DFT results

* IrPt (R-3m): r2SCAN density 21.80 g/cm³, mean distance to the nearest neighbour 2.702 Å, lattice constant a 2.753 Å, lattice constant c 26.97 Å, mean distance from the Ir site to its 12 nearest neighbours 2.731 Å
* Sr2Pt4ZnSb3 (P-4m2): r2SCAN density 10.3 g/cm³